Simulation summary

## NbOBr3 [P-42_1m]
r²SCAN+rVV10 results
energy above hull: 0.0 meV/atom
cohesive energy: 4.38 eV/atom
density: 4.45 g/cm³

## Ba4Nb2TcO12 [R3m]
r2SCAN results
energy above hull: 7 meV/atom
cohesive energy: 6.13 eV/atom
density: 6.30 g/cm³